{"formula": "Zr2GeAsTe2", "sg": "No. 115", "xc": "r2SCAN+rVV10", "compression modulus [GPa]": 49}
{"formula": "Mo2PdNiSi2", "sg": "No. 216", "xc": "DFT (r2SCAN)", "magnetic moment [μ_B/atom]": 0.42}
{"formula": "Al4GeC4", "sg": "No. 186", "case": "(10-10) slab", "xc": "band alignment in G0W0 (on r2SCAN's bands)", "remark": "a learned potential puts a cut that couldn't be used 0.61 J/m² lower", "IP (G0W0, most stable surface) [eV]": 5.36, "surface EA (G0W0) [eV]": 3.57}
{"formula": "Na2B12H12", "sg": "P21/c", "xc": "DFT (r2SCAN)", "avg. on-site spring constant k of Na [N/m]": 26, "avg. on-site spring constant k of B [N/m]": 446, "avg. on-site spring constant k of H [N/m]": 152}
{"formula": "Cu2HgSnSe4", "sg": "Pmn21", "xc": "r2SCAN with spin–orbit coupling", "remark": "The undoped crystal's own electrons and holes change the coefficient by 10 μV/K or more up to 10¹⁹ per cm³ at 300 K, up to 10²⁰ at 600 K and up to 10²⁰ at 900 K, and the second set's often at heavier doping and lower temperature too. Those values, of which some even have their sign reversed, hang on the gap, and on giving electrons and holes the same relaxation time. r2SCAN can close a real gap", "thermoelectric power of the undoped crystal at room temperature with density-of-states scattering [uV/K]": -79, "thermoelectric power of the undoped crystal at 600 K with density-of-states scattering [uV/K]": -61, "thermoelectric power of the undoped crystal at 900 K with density-of-states scattering [uV/K]": -49}
{"formula": "TbCo12B6", "sg": "No. 166", "xc": "DFT (r2SCAN)", "ρ × λ (worst axis) [×10⁻¹⁶ Ω m²]": 17.4, "current spin polarisation P [%]": 54}
{"formula": "La3MgN3", "sg": "No. 123", "xc": "DFT (r2SCAN)", "imaginary part of the dielectric constant due to interband transitions at 0.5 eV": 15, "imaginary part of the dielectric constant due to interband transitions at 0.75 eV": 8.5, "imaginary part of the dielectric constant due to interband transitions at 1 eV": 6.1, "imaginary part of the dielectric constant due to interband transitions at 1.25 eV": 6.8, "imaginary part of the dielectric constant due to interband transitions at 1.5 eV": 5.6, "imaginary part of the dielectric constant due to interband transitions at 2 eV": 5.6}
{"formula": "Ti2Rh5Si", "sg": "No. 55", "case": "neutral Si-on-Rh antisite defect (next to 6 Rh, 2 Si and 4 Ti), relative to the pure elements, supercell of 32 atoms", "xc": "DFT (PBEsol)", "energy of formation [eV]": 0.72}